r²SCAN gives Sr2LaScO5 (space group C2/c) a total magnetic moment per formula unit of 0.00 μB.

GGA-PBEsol predicts that MnCoAl₂ (space group P4/mmm) has a magnetic moment of 1.50 μB per formula unit.

r²SCAN predicts that Cr₂W₂N₃ (space group P3̄m1) has a net moment of 0.00 μB/formula unit.

r2SCAN+rVV10 gives Ga4Te (space group I4/m) a magnetic moment of 0.00 μB per formula unit.

r²SCAN gives CuW₂O₆ (space group P1) a magnetic moment of 0.00 μB per formula unit.

LAK predicts that alpha-NiS (space group P6₃/mmc) (remark: in its own antiferromagnetic order) has a magnetic moment of 0.00 μB per formula unit.

r²SCAN predicts that spinel CuRh₂S₄ (space group Fd3̄m) has a M_tot of 0.00 μB per formula unit.

HSE gives Ca₂GeO₄ (space group Pbam) a magnetic moment of 0.00 μB per formula unit.

r2SCAN+U gives Ba₃MnO₅ (space group I4/mcm) a M_tot of 0.00 μB per formula unit.

MN15-L predicts that Ti₃Cr₅ (space group Im3̄m) (remark: doubtful; another spin order may be lower) has a magnetic moment of 5.53 μB/formula unit.

r²SCAN gives BaTi₂O₅ (space group Cmce) a net magnetic moment of 0.00 μB per formula unit.

r²SCAN gives MnFe₂Pt₃ (space group P4/mmm) (remark: not the ground state) a net moment of 11.89 μB/formula unit.